DFT results

Compound, Symmetry, Method, Total magnetic moment [μB/formula unit]
CsTa68S8, "P4/mmm, #123", DFT (r2SCAN), 0.00